DFT (r2SCAN) gives the (010) surface of LaPd4Sb (Cmmm) (ending in LaSb over Pd) a work function of 3.32 eV.

DFT (r2SCAN) predicts that a (10-12) slab of hexagonal Ge3Mn10Si3 (P-62m) has a work function of 4.35 eV.

DFT (r2SCAN) gives a (001) slab of orthorhombic intermetallic CaCuSn3 (Cmmm) (top layer half a layer of CaSn, then CuSn2) a work function of 3.80 eV.

r2SCAN+rVV10 gives a (001) slab of tetragonal AsLuMnTe (P4/nmm) a work function of 4.10 eV.